- Y$_3$InS [Cmcm]: r²SCAN+rVV10 relative change in magnetic moment per unit volumetric strain, (dM/M)/(dV/V) 0.85, B 70.2 GPa
- V$_4$CoGaC$_2$ [P$\bar{6}$m2]: DFT-r2SCAN relative change in magnetic moment per unit volumetric strain, (dM/M)/(dV/V) 2.65, B 199 GPa
- Sc$_5$ZrC$_4$ [C2/m]: DFT-r2SCAN relative change in magnetic moment per unit volumetric strain, (dM/M)/(dV/V) 0.10, B 117 GPa
- Mg$_2$Co$_3$Sb [R$\bar{3}$m]: DFT-r2SCAN relative change in magnetic moment per unit volumetric strain, (dM/M)/(dV/V) 0.78, B 103 GPa
- NbFe$_4$Co [F$\bar{4}$3m]: DFT-r2SCAN relative change in magnetic moment per unit volumetric strain, (dM/M)/(dV/V) 1.25, B 165 GPa
- ScHfInAl [P4mm]: DFT-r2SCAN relative change in magnetic moment per unit volumetric strain, (dM/M)/(dV/V) 2.03, B 91.7 GPa
- ordered LaRh$_2$As$_{0.5}$P$_{1.5}$ [P$\bar{4}$m2]: DFT-r2SCAN relative change in magnetic moment per unit volumetric strain, (dM/M)/(dV/V) 5.58, B 153 GPa
- CsCl-type ScMg: DFT-r2SCAN relative change in magnetic moment per unit volumetric strain, (dM/M)/(dV/V) 1.18, B 51.8 GPa
- PbCrO$_3$ [Pm$\bar{3}$m]: r²SCAN+U relative change in magnetic moment per unit volumetric strain, (dM/M)/(dV/V) 0.76
- V$_4$CrPt$_5$ [P4/mmm]: DFT-r2SCAN relative change in magnetic moment per unit volumetric strain, (dM/M)/(dV/V) 2.95, B 215 GPa
- Cu$_3$CrF$_8$ [C2]: r²SCAN+U relative change in magnetic moment per unit volumetric strain, (dM/M)/(dV/V) 0.03, B 53.8 GPa
- Sc4AgIn3 [P4/mmm]: DFT-r2SCAN relative change in magnetic moment per unit volumetric strain, (dM/M)/(dV/V) 0.38, B 74.6 GPa